crystal & space group & case & method & remark & average phonon energy for hole capture in charge state -2 [meV] \\
\hline
Al$_7$BN$_8$ & Cm, #8 & phosphorus-for-aluminum substitution, site 4b at 0.26 0.25 0.51 & r2SCAN with HSE06 band edges & further charges may be stable & 96 \\